Calculated properties

| compound | space group | system | functional | remark | result |
|---|---|---|---|---|---|
| HoTaO4 (holmium orthotantalate) | C2/c | Mg_Ho defect | r²SCAN with HSE06 band edges | - | non-4f unpaired-electron count for net charge +3 0.00; non-4f unpaired-electron count for net charge +2 1; non-4f unpaired-electron count for net charge +1 0.00; non-4f unpaired-electron count for net charge -1 0.00 |
| PrNaTe2 | Fd-3m | Mg_Pr defect | r²SCAN+rVV10 with HSE06 band edges | further charges may be stable | non-4f unpaired-electron count for net charge 0 1; non-4f unpaired-electron count for net charge -1 0.00 |
| CdErCsTe3 | Cmcm | V_Er defect | r²SCAN+rVV10 with HSE06 band edges | further charges may be stable | non-4f unpaired-electron count for net charge +1 0.00; non-4f unpaired-electron count for net charge -1 0.00; non-4f unpaired-electron count for net charge -2 1; non-4f unpaired-electron count for net charge -3 0.00 |
| GaScSr2S5 | Cmc21 | Pm_Sr defect, Wyckoff position 4a (0, 0.13, 0.36) | r²SCAN with HSE06 band edges | further charges may be stable | non-4f unpaired-electron count for net charge +1 0.00; non-4f unpaired-electron count for net charge 0 1 |
| MgSeO4 (magnesium selenate) | Cmcm | Er_Mg defect | r²SCAN with HSE06 band edges | - | non-4f unpaired-electron count for net charge +1 0.00; non-4f unpaired-electron count for net charge 0 1; non-4f unpaired-electron count for net charge -1 0.00 |